Computed values

With r2SCAN with HSE06 band edges, we obtain for an oxygen interstitial (Oᵢ) in strontium rhodium tantalum oxide (Sr₂RhTaO₆) (No. 87) (remark: further charges may be stable) a zero-phonon transition energy for hole capture by the q = -1 defect of 1.61 eV, a Franck-Condon shift d_FC for capture of a hole by a center of charge -1 of 1.00 eV, a PL band maximum ħω_max for radiative capture of a VBM hole in charge state -1 of 0.60 eV and a photoluminescence linewidth at 300 K for recombination of a valence-band hole with the defect in charge state -1 of 0.55 eV.
With r2SCAN+rVV10, we obtain for the zinc-blende BeTe(110)/sillenite Bi₁₂SiO₂₀(110) interface a work of separation (WoS) of 0.722 J/m^2, a shortest interatomic distance across the interface of 1.49 Å and an interface dipole of 1.17 eV.
With r²SCAN, we obtain for calcium manganese selenide (Ca₂MnSe₃) (No. 62) an average electron effective mass of 0.80 mₑ.
With r²SCAN, we obtain for intermetallic Sr₂Zn₃Al₂ (No. 12) a 4d-projected local density of states at the Fermi level per eV per strontium atom of 0.62, a 3d-projected local density of states at the Fermi level per eV per zinc atom of 0.009 and a 3p-projected local density of states at the Fermi level per eV per aluminum atom of 0.39.
With r²SCAN, we obtain for calcium magnesium copper germanide (CaMgCu₂Ge₂) (No. 164) a V_zz(Ge) of 10.9 ×10²¹ V/m², an asymmetry parameter of the electric field gradient at Ge of 0.00, a Ge quadrupolar coupling constant C_Q (absolute value) of 51.9 MHz and a position of the highest-frequency peak in the germanium NQR spectrum of 8.65 MHz.
With TASK, we obtain for 1T-S₂Zr (No. 164) a calculated E_g^dir − E_g (TASK) of 0.60 eV.
With r²SCAN, we obtain for GeS₄Te₄V₄ (No. 216) a one-dimensional rms displacement of Ge atoms at 298 K of 0.087 Å, a one-dimensional rms displacement of V atoms at 298 K of 0.094 Å, a one-dimensional rms displacement of Te atoms at 298 K of 0.092 Å and a one-dimensional rms displacement of S atoms at 298 K of 0.100 Å.
With HSE06, we obtain for ytterbium tin germanide (Yb₂SnGe₂) (No. 127) a calculated band gap E_g of 0.00 eV.